According to HSE06 hybrid DFT, holes trapped by the film itself in glassy tungsten-oxygen (25 at.% W and 75 at.% O) (mean across sites) (remark: this method failed its lab check; a learned potential made the glass) has a U_eff (q = +1) of -0.98 eV.
At the HSE06 hybrid DFT level, a hydrogen interstitial defect in glassy aluminum-oxygen (40 at.% Al and 60 at.% O) (mean across sites) (remark: this method failed its lab check; a learned potential made the glass) shows a U_eff (q = 0) of -3.26 eV.
According to HSE06 hybrid DFT, bromine at the oxygen position in glassy silicon-nitrogen-oxygen (40 at.% Si, 40 at.% N and 20 at.% O) (mean across sites) (remark: this method failed its lab check in oxides; a learned potential made the glass) has a U_eff (q = 0) of -0.45 eV.
According to HSE06 hybrid DFT, electrons trapped by the film itself in glassy indium-gallium-zinc-oxygen (14.3 at.% In, 14.3 at.% Ga, 14.3 at.% Zn and 57.1 at.% O) (mean across sites) (remark: this method failed its lab check; a learned potential made the glass; only 1 of 6 sites gave a value) has a U_eff (q = -1) of -0.19 eV.